Simulation summary

With r²SCAN, we obtain for the vanadium carbide V3C (Pmmn) (remark: metallic, and in good metals electrons carry most of the heat) a bulk over shear modulus of 2.00, a longitudinal sound speed of 7.85 km/s, a transverse sound speed of 4.30 km/s, a mean sound speed of 4.79 km/s, a Debye temperature of 632 K and a minimum lattice thermal conductivity of 1.8 W/(m K).